MgZrNi2Bi2 [Pmn21, orthorhombic]; r2SCAN+rVV10; formation energy per atom -0.40 eV/atom